DFT results

[r²SCAN] cubic PaScRa2O6 [Fm-3m]: conventional cell volume (Z = 4) = 644.8 Å³
[r²SCAN] cubic SnCa12Si3O4 [Im-3m]: unit cell volume (40 atoms) = 850.6 Å³